Computed values

DFT (r2SCAN) predicts that IrMg<sub>4</sub>PtSn<sub>2</sub> in P-6m2, hexagonal has a NN Ir–Sn separation of 2.64 Å, a NN Pt–Sn separation of 2.64 Å, a NN Mg–Ir separation of 2.76 Å and a NN Mg–Pt separation of 2.84 Å.

DFT (r2SCAN) predicts that Al<sub>2</sub>GeSe in I-42d, tetragonal (calculated at 600 K) has a median phonon mean free path for heat conduction of 97 nm, a median v<sub>g</sub> of heat-carrying phonons of 2.8 km s⁻¹ and a median relaxation time of heat-carrying phonons of 33 ps.